compound, symmetry, functional, result
ScRh2Sn2, "P4/nmm, #129", DFT-r2SCAN, cell volume (10 atoms) 199.9 Å³; volume per atom 19.99 Å³
La4Zn3Ga, "R-3m, #166", vdW-DF3-opt2, "cell volume (hexagonal axes, 24 atoms) 618.6 Å³; volume per atom 25.78 Å³"
BaZnOS, Cmc21, SevenNet-0+D3(BJ) (machine-learned potential), unit cell volume 344.5 Å³; number of atoms in the cell 16
NiIn4C2, "P21, #4", DFT-r2SCAN, volume of the conventional unit cell (Z = 4) 761.3 Å³; volume per atom 27.19 Å³
CaZrSiGeO7, "P1, #1", DFT (LDA), unit cell volume (11 atoms) 138.5 Å³
GeHf5N8, F-43m, DFT-PBEsol, unit cell volume (56 atoms) 698.3 Å³
α-Sn, "Fd-3m, #227", PET-OMAD-S (machine-learned potential), cell volume 278.3 Å³; number of atoms in the cell 8
Fe7PtZr8F48, "C2/m, #12", r2SCAN+U, unit cell volume 2051 Å³; number of atoms in the cell 128
Ga5PAsSb3, "R3m, #160", DFT-r2SCAN, "unit cell volume (hexagonal axes, 30 atoms) 775.8 Å³"
Sc2InN3, P-3m1, DFT-PBE, unit-cell volume (Z = 1) 72.21 Å³
SiSn, "Cm, #8", DFT-PBEsol, unit cell volume (16 atoms) 427.3 Å³; volume per atom 26.71 Å³
Zr6Rh7Al16, "Fm-3m, #225", DFT-r2SCAN, cell volume 1849 Å³; number of formula units Z 4
KTlLa4O4Te3, "C2/m, #12", DFT-r2SCAN, cell volume V (Z = 4) 1315 Å³
HfSn2GeO8, "P2/m, #10", MACE-MPA-0+D3(BJ) (machine-learned potential), cell volume V (Z = 1) 140.6 Å³
Al8SnO14, "C2/m, #12", DFT-r2SCAN, unit cell volume (Z = 6) 1394 Å³; volume per atom 10.10 Å³
Cd3AlGaSnO8, "Cm, #8", MACE-MPA-0 (machine-learned potential), unit cell volume (Z = 2) 364.8 Å³